Compound & Symmetry & Case & Method & Substitution energy [eV] \\
\hline
La-Pt-Zn compound La₃Pt₄Zn₄ & C2/m & zinc-site nickel (NiZn), 1-in-12 replacement & SevenNet-l3i5 (machine-learned potential) & 0.6 \\